Simulation summary

Calculations on Tl3La2US6 (C2/m) with r2SCAN+rVV10 shifted to the HSE06 gap yield a refractive index at 589 nm (at 35° from b) of 2.01, a refractive index at 589 nm (at 35° from a) of 2.44 and a refractive index at 589 nm (nearly perpendicular to the ab plane) of 2.70. With r2SCAN+rVV10 shifted to the HSE06 gap, we obtain for SrCdGeSe4 (Ama2) a refractive index at 589 nm (along a) of 2.54, a refractive index at 589 nm (along b) of 2.60 and a refractive index at 589 nm (along c) of 2.79. With r2SCAN+rVV10 shifted to the HSE06 gap, we obtain for C26H34N8NiO6S2 (P-1) a refractive index at 589 nm (at 45° from a) of 1.58, a refractive index at 589 nm (another way at 45° from a) of 1.81 and a refractive index at 589 nm (at 30° from c) of 2.27. Calculations on Ba2HoO3Cl (P4/nmm) with r2SCAN shifted to the HSE06 gap yield a refractive index at 589 nm (across c) of 1.89 and a refractive index at 589 nm (along c) of 1.93.